First-principles data

r2SCAN+rVV10 run on C36H34N4O4 (P-1) finished: E_form = -0.13 eV per atom